Computed values

formula	symmetry	system	method	remark	result
monoclinic BaMoO3(SeO3)	P21/c, monoclinic	N-on-O substitution, site 4e at 0.06 0.02 0.23, in the growth that favours it most	r²SCAN with HSE06 band edges	further charges may be stable	formation energy with the Fermi level at midgap 4.14 eV
monoclinic Ba2NbO(PO4)2F	P21, monoclinic	-	DFT (r2SCAN)	-	frequency of the most intense Raman mode 858 cm^-1; integrated intensity of the strongest Raman line as a percentage of the total 13; scattering efficiency of the strongest Raman line 50 ×10⁻⁹ per cm per sr; total Raman scattering efficiency S 390 ×10⁻⁹ per cm per sr; orientationally averaged clamped-ion permittivity 2.94
gallium phosphide	-	complex of a Cd-on-Ga substitution and a Zn-on-Ga substitution	hybrid DFT (HSE06)	shallow levels aren't counted	most positive stable charge state 0 e; lowest stable q -2 e
monoclinic C8H16N4O5	P21, monoclinic	-	r²SCAN+rVV10	-	electron effective mass at 10° from the normal to the ab plane 10 m_0; effective electron mass in the b direction 14 m_0; conduction-band effective mass at 10° from the a axis 26 m_0
glassy silicon-arsenic-tellurium (29 at.% Si, 39 at.% As and 32 at.% Te)	-	-	r²SCAN with HSE06's shift	a learned potential made the glass	refractive index at a wavelength of 1550 nm 3.444
tetragonal Ta5FeRu4	P4/mmm, tetragonal	-	DFT (r2SCAN)	-	absolute local spin moment on Fe including SOC 1.99 μB; total spin magnetic moment with spin-orbit coupling 1.26 μB per formula unit
spinel CuInSnS4	Imma, orthorhombic	-	fully quasi-harmonic phonons in HSE06 (with r²SCAN's k-mesh correction)	-	average linear thermal expansion coefficient at 300 K (HSE06, full QHA) 15.0 ppm/K
monoclinic Cu6Au3Ga	P21/m, monoclinic	-	DFT (r2SCAN)	-	Ga-site V_zz 2.21 ×10²¹ V/m²; (V_xx − V_yy)/V_zz at the Ga site 0.38; magnitude of C_Q(Ga) 9.14 MHz; highest-frequency Ga NQR line 4.68 MHz